With DFT (LDA), we obtain for GaPbBi2 [Fm-3m] (remark: without LO-TO splitting) a highest zone-center phonon of 75 cm⁻¹.
Calculations on CsCl-type NiAl (-1% uniaxial strain along [110]) with DFT (LDA) (remark: without LO-TO splitting) yield a highest zone-center phonon of 318 cm⁻¹.
With DFT-r2SCAN, we obtain for Ga4N3As [No. 156] (-1.5% uniaxial strain along [1-100]) (remark: without LO-TO splitting) a highest zone-center phonon of 651 cm⁻¹.
With DFT-r2SCAN, we obtain for hexagonal MgB2 (remark: without LO-TO splitting) a highest zone-center phonon of 709 cm⁻¹.
With MACE-MPA-0 (machine-learned potential), we obtain for K4InBr5 [I4/m] (remark: without LO-TO splitting) a highest zone-center phonon of 109 cm⁻¹.
Calculations on Ba2RuAlO6 [No. 225] (+1.5% shear strain between [110] and [001]) with DFT-HSE06 (remark: not the ground state; without LO-TO splitting) yield a highest zone-center phonon of 750 cm⁻¹.
Calculations on TaTiCo4Mo2 [No. 115] with PET-OMat-S (machine-learned potential) (remark: without LO-TO splitting) yield a highest zone-center phonon of 257 cm⁻¹.
Calculations on Ta2Re2S7Se [P3m1] with r2SCAN+D3(BJ) (remark: without LO-TO splitting) yield a highest zone-center phonon of 399 cm⁻¹.
With DFT-HSE06, we obtain for NbCr3 [No. 71] (remark: without LO-TO splitting) a highest zone-center phonon of 339 cm⁻¹.
With DFT-r2SCAN, we obtain for Cu2ZnIn2Se4S [No. 8] (remark: without LO-TO splitting) a highest zone-center phonon of 318 cm⁻¹.
Calculations on ordered YSc0.5In0.5N2 [No. 123] with optB86b-vdW (remark: without LO-TO splitting) yield a highest zone-center phonon of 489 cm⁻¹.
Calculations on Li3TaS4 [P-43m] with SOGGA (remark: without LO-TO splitting) yield a highest zone-center phonon of 460 cm⁻¹.